First-principles data

TiHf2SiO8 [I-4m2, #119] was studied in optB88-vdW, where its volume of the conventional unit cell (24 atoms) equals 274.8 Å³. Mn2SrO4 [Ama2, #40] was studied in r2SCAN+U+rVV10, where its unit cell volume (Z = 4) equals 326.2 Å³ and its volume per atom equals 11.65 Å³. Within r²SCAN, Al7Ir [Fm-3m, #225] is found to have a unit cell volume (32 atoms) of 478.6 Å³. NpAc2K3S6 [C2/m, #12] was studied in r2SCAN+rVV10, where its conventional cell volume equals 707.5 Å³ and its number of atoms in the cell equals 24. Within r²SCAN, Mn3Th2C2As2 [I4/mmm, #139] is found to have a cell volume V (18 atoms) of 308.5 Å³. Within PET-OMat-S (machine-learned potential), Ga3Mo [Pm-3m, #221] is found to have a cell volume V (4 atoms) of 62.86 Å³. Within r2SCAN+rVV10, Sn6SiF16 [C2/c, #15] is found to have a volume of the conventional unit cell (Z = 4) of 1416 Å³ and a volume per atom of 15.39 Å³. SrBa3O4 [Cmmm, #65] was studied in GGA-PBEsol, where its conventional cell volume equals 315.7 Å³, its number of formula units Z equals 2 and its volume per atom equals 19.73 Å³.